Calculated properties

rock-salt CsF in Fm-3m by LDA -> linear CTE α_avg (300 K) 24.93 10⁻⁶/K, Grüneisen parameter at room temperature 1.551, isobaric heat capacity at room temperature 50.04 J/(mol K), entropy at 298.15 K 88.72 J/(mol K) [measured: linear thermal expansion coefficient 31.7 10⁻⁶/K, Grüneisen parameter 1.49 (expansion), heat capacity 12.21 cal/(mol K) (298 K), standard entropy 88.28 J/(mol K) (298 K)]